crystal & symmetry & functional & result \\
\hline
AsBrCaMg & Pmm2, #25 & PBEsol & volume of the unit cell (4 atoms) 126.3 Å³ \\
Co$_{3}$Fe$_{5}$Pt$_{2}$ & P4/mmm, #123 & PET-OMat-S (machine-learned potential) & volume of the unit cell (10 atoms) 124.9 Å³ \\
ordered PbTe$_{0.5}$S$_{0.5}$ & P4/mmm, #123 & PBE & volume of the unit cell 125.9 Å³; number of atoms in the cell 4 \\
PbFCl-type PrOCl & P4/nmm & r2SCAN & volume of the unit cell (6 atoms) 114.3 Å³ \\
Li2NiO2 & P-3m1 & MACE-MPA-0 (machine-learned potential) & volume of the unit cell (Z = 1) 43.54 Å³; volume per atom 8.707 Å³ \\
LaO$_{6}$RuSc & P312, #149 & r2SCAN & volume of the unit cell (9 atoms) 123.7 Å³ \\
CPt$_{4}$Ta$_{3}$ & R$\bar{3}$m, #166 & r2SCAN & volume of the unit cell (hexagonal axes) 362.4 Å³; number of atoms in the cell 24 \\
PtNi & C2/m & MACE-MPA-0 (machine-learned potential) & volume of the unit cell 53.57 Å³; number of formula units Z 2 \\
Mo$_{5}$Ti & Cmmm, #65 & PET-OMat-S (machine-learned potential) & volume of the unit cell (12 atoms) 189.0 Å³; volume per atom 15.75 Å³ \\
Co$_{2}$FeGa$_{4}$ & I4/mmm, #139 & PET-OMat-S (machine-learned potential) & volume of the unit cell (14 atoms) 187.7 Å³ \\
ordered Cd$_{0.5}$Zn$_{0.5}$SnSb$_{2}$ & Pc, #7 & r²SCAN+rVV10 & volume of the unit cell (16 atoms) 523.5 Å³ \\
TiW2MoSi8 & Pmmm & r²SCAN+D3(BJ) & volume of the unit cell 159.6 Å³; number of formula units Z 1 \\
N$_{8}$Ti$_{7}$V & Fm$\bar{3}$m, #225 & r²SCAN+rVV10 & volume of the unit cell (64 atoms) 600.3 Å³ \\
TiOsSi & P-62m & r2SCAN & volume of the unit cell (Z = 3) 125.3 Å³ \\
CN$_{4}$Si$_{2}$ & Aea2, #41 & PBE & volume of the unit cell 379.1 Å³; number of atoms in the cell 28; volume per atom 13.54 Å³ \\
tetrataenite (FeNi) & - & EAM (force field) & volume of the unit cell (2 atoms) 20.64 Å³ \\
CaFe$_{2}$O$_{24}$P$_{5}$SSb$_{2}$ & P1, #1 & r²SCAN+U & volume of the unit cell (35 atoms) 448.4 Å³ \\
Ru$_{3}$TaTi$_{2}$ & P4/mmm, #123 & PBE & volume of the unit cell (6 atoms) 90.27 Å³ \\
In2Ga2P3Sb & R3m & PBEsol & volume of the unit cell (hexagonal axes, 24 atoms) 595.7 Å³ \\
Ge$_{3}$Si$_{6}$Sn & R3m, #160 & LDA & volume of the unit cell (hexagonal axes) 656.8 Å³; number of formula units Z 3; volume per atom 21.89 Å³ \\
As$_{2}$La$_{2}$O$_{2}$PdZn & P$\bar{4}$m2, #115 & HSEsol+SOC & volume of the unit cell 145.5 Å³; number of atoms in the cell 8; volume per atom 18.19 Å³ \\
ReSTe & F$\bar{4}$3m, #216 & PBE & volume of the unit cell 1056 Å³; number of formula units Z 16 \\
BrClH$_{2}$K$_{4}$O$_{2}$ & Pm, #6 & PBEsol+D3(BJ) & volume of the unit cell 202.1 Å³; number of formula units Z 1 \\
Pb₄SbAsBr₂ & I-4m2 & MS0 & volume of the unit cell 519.7 Å³; number of atoms in the cell 16; volume per atom 32.48 Å³ \\
Cu$_{2}$MgSe$_{4}$Sn & P$\bar{4}$2m, #111 & LDA & volume of the unit cell (Z = 1) 182.9 Å³; volume per atom 22.86 Å³ \\
body-centered cubic elemental potassium & - & PBE & volume of the unit cell 147.4 Å³; number of atoms in the cell 2 \\
Ge$_{3}$Pb & R3m, #160 & PET-OMAD-S (machine-learned potential) & volume of the unit cell (hexagonal axes) 651.0 Å³; number of atoms in the cell 24 \\
La$_{2}$O$_{4}$Zn & I4/mmm, #139 & PBEsol & volume of the unit cell (14 atoms) 200.2 Å³; volume per atom 14.30 Å³ \\
CdCr2Te4 & Fd-3m & PBE & volume of the unit cell (Z = 8) 1600 Å³ \\
cubic BaMoO$_{3}$ & - & LAK & volume of the unit cell 68.32 Å³; number of atoms in the cell 5 \\
Ba$_{2}$SnTe$_{3}$ & Imm2, #44 & r²SCAN+rVV10 & volume of the unit cell (36 atoms) 1452 Å³ \\
SeTe$_{7}$Zn$_{8}$ & P$\bar{4}$m2, #115 & PBEsol+D3(BJ) & volume of the unit cell 419.8 Å³; number of formula units Z 1 \\